DFT results

Crystal, Symmetry, Method, Cell volume (56 atoms) [Å³], Volume per atom [Å³]
ZnSc2O4, Fd-3m, MACE-MPA-0 (machine-learned potential), 686.0, 12.25